DFT results

[HSE06] La₃NiAlS₇ (P6₃, no. 173): calculated band gap = 2.97 eV
[r2SCAN] AgZn₃Al₃ (P6₃/m, no. 176): interband ε2 at 0.5 eV = 253, interband ε2 at 0.75 eV = 124, interband ε2 at 1 eV = 78, interband ε2 at 1.25 eV = 59, interband ε2 at 1.5 eV = 42, interband ε2 at 2 eV = 21
[PBEsol+DMFT] ZrMo (P4/nmm, no. 129): largest lasting magnetic moment of any d shell in the paramagnetic regime = 0.078 μB, max. d-shell μ_inst = 1.754 μB, quasiparticle mass renormalization = 1.040
[RS-DDH] Rb₄AuICl₂ (P2/m, no. 10), Te_Cl (site 2 of 2), 1 in 8 (remark: doubtful): calculated maximum gap around the Fermi energy = 2.713 eV
[PBEsol] Ba₂RuInO₆ (Fm3̄m, no. 225) (remark: not the ground state): magnetization M = 0.30 Bohr magnetons per atom
[r2SCAN with HSE06 band edges] Bi₃In₅S₁₂ (C2/m, no. 12), S_Bi, site 4i at 0.32 0 0.77 (remark: further charges may be stable): charge-state transition level (+/-) referenced to the VBM = 1.26 eV, charge-state transition level (+/-) under the CBM = 0.83 eV
[r2SCAN] MnFeSi (P3m1, no. 156): Drude plasma frequency = 1.22 eV, r.m.s. Fermi speed = 1.33 ×10⁵ m/s, resistivity–mean free path product (ρλ) = 47.3 ×10⁻¹⁶ Ω m², ωp,min = 1.13 eV, maximum plasma energy ħω_p = 1.38 eV, product of resistivity and electron mean free path along the most favourable axis = 36.4 ×10⁻¹⁶ Ω m²
[r2SCAN] GeSiC (I4₁md, no. 109), (110) slab, 5.9 Å film: surface energy = 1.86 J/m^2
[r2SCAN] Ti₂Sn₃ (Cmce, no. 64), neutral V_Sn, site 8e at 0.25 0.02 0.25, Sn-rich: ΔEf without atomic relaxation = 1.85 eV, ΔM_tot = 0.0 μB
[r2SCAN] BaCaV₂O₇ (Pnma, no. 62): ΔE_hull = 0.0 meV per atom, cohesive energy = 6.06 eV/atom, D_calc = 3.91 g/cc
[r2SCAN] Hf₂Zr₂Pd (C2/m, no. 12): elastic tensor component C11 = 161 GPa, elastic tensor component C12 = 90.1 GPa, elastic tensor component C13 = 81.7 GPa, elastic tensor component C22 = 189 GPa, elastic tensor component C23 = 92.9 GPa, elastic tensor component C33 = 179 GPa
[PBEsol] Nb₆RuAlC₄ (P6̄m2, no. 187): lowest zone-centre optic mode frequency (negative when imaginary) = 45.52 cm^-1, phonon-induced electrical resistivity parallel to the basal plane at room temperature = 51.34 micro-ohm cm, phonon resistivity ρph parallel to c at room temperature = 136.5 micro-ohm cm, electron-phonon coupling strength λ = 0.591, 300 K electron mean free path = 3.659 nm
[r2SCAN] HfO2 (Pca21), Ti on Hf's site next to a vacancy of Hf (remark: the host may rearrange around Ti_Hf–v_Hf(0); Ti_Hf–v_Hf can rearrange into a lower defect; v_Hf(0) can rearrange into a lower defect; the host may rearrange around v_Hf(0); v_Hf can rearrange into a lower defect): complex binding energy for Ti_Hf⁰ + V_Hf⁰ → (Ti_Hf-V_Hf)⁰ (positive means attraction) = 0.49 eV
[r2SCAN] Ca₂Co₅B₄ (Fmmm, no. 69): ε1 at 633 nm = 1.1, absorptive part ε2 of the complex permittivity for 633 nm light = 16
[r2SCAN, from the optical spectrum] Ta₆SiC₃ (P2₁/m, no. 11): ωp,intra = 2.51 eV
[HSE06] C₃H₃InO₆ (P6₃, no. 173), Zn_In (remark: further charges may be stable): charge-state transition level (0/-) referenced to the VBM = 1.24 eV, charge-state transition level (0/-) under the CBM = 5.57 eV
[r2SCAN+rVV10] K₃Ce₂ZrSe₆ (C2/m, no. 12): largest on-site spin moment (sphere-integrated) = 1.05 μB
[r2SCAN+rVV10 with HSE06 band edges] C₁₅H₁₂Br₂N₂O₃ (Cc, no. 9), F_O, site 4a at 0.22 0.09 0.71, in equilibrium with the phases into which the crystal would decompose: E_form (EF at midgap) = 1.60 eV
[r2SCAN+rVV10] brownmillerite Ca₂Al₂O₅, (211) slab: surface energy = 1.78 J/m^2
[r2SCAN] HoTa₂N₄ (Cmcm, no. 63): D_calc = 11.94 g/cc, energy above the lowest-energy combination of other phases = -90 meV per atom, D(EF) = 0.15 per eV per atom
[r2SCAN] Mg₂Ru (P6̄2m, no. 189): formation energy from the elements = 0.06 eV/atom
[r2SCAN] ScMgCu2Ga2 (P-3m1) (remark: metallic, and in good metals electrons carry most of the heat): Pugh's ratio B/G = 1.64, longitudinal elastic wave velocity (vl) = 5.12 km s⁻¹, S-wave velocity VS = 2.97 km s⁻¹, average sound velocity = 3.29 km s⁻¹, Debye temp. = 389 K, κL,min = 0.97 W/(m·K)
[r2SCAN+rVV10] cubic SrTiO₃, Si_O, 1 in 24 (remark: doubtful: the moment doesn't fit the electron count, so bands are partly filled on this k-mesh): calculated maximum gap around the Fermi energy = 0.872 eV, calculated energy separation between the highest filled and lowest empty states = 0.000 eV [lab value: undoped SrTiO3 (Pm-3m): band gap = 3.2 eV (298 K)]
[DD-RSH-CAM] LiMg₂RuH₇ (P6₃/mmc, no. 194), Li_Mg: charge-state transition level (3+/+) referenced to the VBM = 2.66 eV, charge-state transition level (3+/+) under the CBM = 3.38 eV, charge-state transition level (+/-) referenced to the VBM = 3.28 eV, charge-state transition level (+/-) under the CBM = 2.77 eV